{"formula": "monoclinic AgMgInSe₃", "sg": "No. 8", "xc": "r2SCAN+rVV10", "electron density of states mass [m_e]": 0.14, "effective density of conduction states at 300 K [per cm³]": 1.3e+18, "distance to the next conduction band [eV]": 2.25, "hole mass [m_e]": 0.78, "hole density of states mass [m_e]": 2.1, "effective density of valence states at 300 K [per cm³]": 7.4e+19}